Calculated properties

Q: What does r²SCAN give for a (001)-oriented surface of Ba(NO3)Cl [Pnma] (top layer O, then N, from the bulk band edges)?
A: The surface ionisation energy is 7.06 eV.

Task: estimate the HSE06 result for a (112)-oriented surface of Ba4P2O [I4/mmm] (top layer a half-occupied layer of Ba, then Ba, from the bulk band edges).
Answer: surface ionisation energy 2.43 eV

Task: estimate the r²SCAN result for a (11-20)-oriented surface of AlSi3C3N [P3m1].
Answer: surface ionisation energy 5.16 eV

Q: What does r2SCAN+U give for the (110) surface of CoGa2F9 [C2/m] (ending in half a plane of F over GaF, from the bulk band edges)?
A: The surface ionisation energy is 11.08 eV.

Task: estimate the HSE06 result for a (40-1)-oriented surface of Si2TeSe3 [Cm] (top layer Se, then Se, from the bulk band edges).
Answer: surface ionisation energy 6.14 eV

Task: estimate the HSE06 result for a (101)-oriented surface of LiSrBi [Pnma] (top layer Bi, then 2 Sr, from the bulk band edges).
Answer: surface ionisation energy 3.11 eV

Task: estimate the HSE06 result for the (11-20) surface of Zn2SeS [R3m] (ending in Zn2SeS over Zn2SeS, from the bulk band edges).
Answer: surface ionisation energy 6.33 eV

Task: estimate the HSE06 result for a (110)-oriented surface of K3BAs2 [C2/c] (top layer As, then K, from the bulk band edges).
Answer: surface ionisation energy 3.91 eV

Q: What does r²SCAN give for a (010)-oriented surface of orthorhombic MoO3?
A: The surface ionisation energy is 8.89 eV.
Experimentally, MoO3 (Pnma) has a surface ionisation energy of 9.5 eV.

Task: estimate the r2SCAN+rVV10 result for a (100)-oriented surface of CsIO3 [Pmn21] (13.1 Å film).
Answer: surface ionisation energy 6.28 eV

Q: What does HSE06 give for a (100)-oriented surface of wurtz-stannite AgCd2GaS4 (top layer AgGaS2, then S, from the bulk band edges)?
A: The surface ionisation energy is 6.62 eV.

Task: estimate the HSE06 result for the (10-10) surface of Na2ThF6 [P321] (15.6 Å film).
Answer: surface ionisation energy 9.38 eV